1. CaPtAs2O8 in C2/m: HSE06 calculated band-gap energy 3.3 eV
2. blythite (Mn₅Si₃O₁₂): r2SCAN (remark: in the listed cell's axes, as a mean over any domains of the calculated C2/c structure) c11 233 GPa, c12 114 GPa, c13 114 GPa, c33 233 GPa, c44 55.1 GPa, c66 55.1 GPa
3. V2MnRu in P4/mmm, (001) surface, ending in half a plane of Ru over V: r2SCAN azimuthally averaged tensile surface stress 1.7 N/m
4. La₂OSe₂ in Pnma: r2SCAN+rVV10 mean atomic volume 25 A^3/atom
5. Sr2PtAgSn2 in Pmc21: r2SCAN+rVV10 mass per unit volume 7.84 g cm⁻³, decomposition energy ΔE_d (compound minus competing phases) 37 meV/atom, cohesive energy (E_coh) 4.08 eV per atom, electronic density of states at the Fermi level N(E_F) 0.49 per eV per atom
6. MgSeO4 in I-4: LDA (remark: doubtful) hole effective mass m_h* harmonically averaged over directions 8.992 mₑ
7. WPt8 in I4/mmm: r2SCAN elastic shear modulus 86.7 GPa, Young's modulus (Y) 236 GPa, lateral contraction ratio ν 0.36, mass per unit volume 21.1 g cm⁻³, bulk modulus −V(∂P/∂V) 281 GPa, elastic anisotropy (universal index) 0.30
8. Li2TlNpO6 in R3: r2SCAN ΔE_f -2.1 eV per atom
9. Zr₂Se₃S in Pmn2₁: r2SCAN+rVV10 electron occupation of the 4d subshell per zirconium atom 2.6, electron occupation of the 4p subshell per selenium atom 4.5, occupied Se 4p band centre relative to the VBM -2.33 eV, electron occupation of the 3p subshell per sulfur atom 4.6, occupied S 3p band centre relative to the VBM -2.91 eV
10. Co₂NiPd₆ in Fmmm: r2SCAN resistivity–mean free path product along the worst axis 12.4 ×10⁻¹⁶ Ω m², spin polarisation of the current 41 %
11. SrNi5Sb3 in Cmcm: r2SCAN reflectivity at 450 nm 37 %, reflectivity at 550 nm 53 %, reflectivity at 633 nm 57 %, reflectivity at 650 nm 57 %
12. Rh₂HfIn in I4/mmm: r2SCAN stiffness coefficient c11 272 GPa, stiffness coefficient c12 139 GPa, stiffness coefficient c13 160 GPa, stiffness coefficient c33 262 GPa, stiffness coefficient c44 99.5 GPa, stiffness coefficient c66 118 GPa
13. In4P3As in P3m1: SevenNet-l3i5+D3(BJ) (machine-learned potential) lowest optical phonon frequency at Γ (imaginary shown as negative) 45.02 cm^-1
14. ReMn₂Ga in Fm3̄m: PBEsol (remark: doubtful: the average over energy may be far from the value at the Fermi level itself, and can even change the other way) mean density of states in a window of roughly ±0.2 eV centred on E_F 0.665 states/eV per atom
15. LiCaVO₄ in Cmcm: r2SCAN vibrational free energy at 50 K 71 meV/atom, vibrational free energy at 100 K 70 meV/atom, vibrational free energy at 200 K 62 meV/atom, vibrational free energy at 298 K 46 meV/atom, vibrational free energy at 600 K -37 meV/atom, vibrational free energy at 1000 K -201 meV/atom
16. Hf₂TaPt₆ in P4/mmm, (001) slab: r2SCAN surface formation energy 2.0 J/m²